DFT results

C36H38 in P-1, #2; r²SCAN+rVV10; mean atoms-in-molecules (AIM) basin volume for C: 9.4 Å³; mean atoms-in-molecules (AIM) basin volume for H: 6.8 Å³
NbPt12Zn3 in P4/mmm; r2SCAN; colour parameter L*: 85; CIE a*: -1; b* coordinate in CIELAB colour space: 4; colour coordinate C* (CIELAB): 4
LaMo3B4O12 in R32, #155; r²SCAN+U; La 5d orbital occupancy per atom: 1.0; occupied La 5d band centre relative to the VBM: -4.20 eV; La 4f orbital occupancy per atom: 0.2; occupied La 4f band centre relative to the VBM: -3.26 eV; Mo 4d orbital occupancy per atom: 4.0; occupied Mo 4d band centre relative to the VBM: -2.41 eV
CrB6H16 in P-1, #2; r²SCAN+rVV10; E_above_hull: 37 meV/atom; cohesive energy Ec: 3.48 eV atom⁻¹; crystallographic density Dx: 1.19 g cm⁻³
intermetallic ScHf5Rh6 in Cmmm, #65; r2SCAN; bare conduction-electron plasma energy Ep: 6.10 eV; unscreened plasma energy (minimum over polarisation directions): 5.76 eV; lowest plasmon energy ħω_pl: 12.31 eV; plasmonic FOM (−Re ε/Im ε) at 633 nm: 0.48; solar energy absorption of an opaque layer: 40 %; VLT (10 nm film): 52 %
ordered NiTe1.5Se0.5 in C2/m, #12; r²SCAN+rVV10; calculated band gap with SOC: 0.00 eV
Rb2AgRhCl6, (10-10) film, about 12 Å thick (on the ordered crystal's own axes), with K for the outermost Rb; HISS; electron affinity (EA): 3.0 eV
Na2Pb2S3 in C2/m, +1.5% uniaxial strain along [001]; HSE12; calculated electronic band gap: 2.1 eV
RhAsS in P213, #198; HSE06; calculated electronic band gap: 2.0 eV; vs expt.: RhAsS (phase not stated): band gap 1.2 eV
K2CaC2O6 in R-3m, #166, electrons as charge carriers; r²SCAN + spin-orbit coupling; S at carrier concentration 1e+18 cm⁻³ and T = 300 K: -472 μV/K; S at carrier concentration 1e+19 cm⁻³ and T = 300 K: -278 μV/K; S at carrier concentration 1e+20 cm⁻³ and T = 300 K: -112 μV/K; S at carrier concentration 1e+21 cm⁻³ and T = 300 K: -48 μV/K
alpha-ZrSi in Pnma; PBEsol; electronic density of states near the Fermi level (within about 0.2 eV): 0.260 states/eV per atom
intermetallic BaSr2Pd2 in P4/mbm, #127; r2SCAN; calculated electronic band gap: 0.0 eV
Cs2ThBr4Cl2 in C2/m; r²SCAN+rVV10; E_form: -2.2 eV atom⁻¹
titanium antimonide Ti5Sb3 in P63/mcm, #193; r2SCAN; mean atoms-in-molecules (AIM) basin volume for Ti: 13.1 Å³; mean atoms-in-molecules (AIM) basin volume for Sb: 28.8 Å³
InAsS3 in Pnma, #62, Sn dopant on an In site, growth conditions most conducive to defect formation; r²SCAN+rVV10 with HSE06 band edges; E_f(q = +1, EF = E_VBM): -1.14 eV; E_f(q = 0, EF = E_VBM): 0.50 eV
ordered Ba0.5Sr0.5Te in R-3m, #166, uniaxial [11-20] strain of +1.5%; HSE06; lowest zone-center optical phonon frequency (negative if imaginary): 75.83 cm^-1
ZnNiSnO4 in Imma, at 300 K; r²SCAN+U; κL along a: 22 W m-1 K-1; κL,b: 28 W m-1 K-1; lattice thermal conductivity along [001]: 23 W m-1 K-1
Al4NP2As in P-4m2, #115; PBEsol; lowest zone-center optical phonon frequency (negative if imaginary): 82.01 cm^-1
palladium silver boride Pd12AgB4 in Im-3, #204; r2SCAN (remark: metallic, and in good metals electrons carry most of the heat); bulk/shear modulus ratio: 5.94; longitudinal wave velocity: 4.43 km s⁻¹; transverse elastic wave velocity vt: 1.64 km s⁻¹; average speed of sound: 1.86 km s⁻¹; Debye characteristic temperature: 231 K; amorphous limit of the lattice thermal conductivity: 0.74 W m-1 K-1
iron arsenide FeAs4 in C2/m, #12, (001)-oriented surface, 18.6 Å thick layer; optPBE-vdW; work function φ: 5.0 eV
scandium cobalt carbide ScCoC2 in Amm2, #38; MACE-MPA-0 (machine-learned potential); B0: 183 GPa
MoO5P in Cc, #9; r²SCAN+U and HSE06; static k value: 9
barium indium vanadium oxide Ba2InV3O11 in P21/c, #14; r²SCAN shifted to the HSE06 gap; b-axis refractive index at 589 nm: 2.03; refractive index nc at 589 nm: 2.04; RI (589 nm, ⊥ bc plane): 2.06
BaSeO3 in P21/m; r2SCAN; NN Se–O separation: 1.70 Å; NN Ba–O separation: 2.78 Å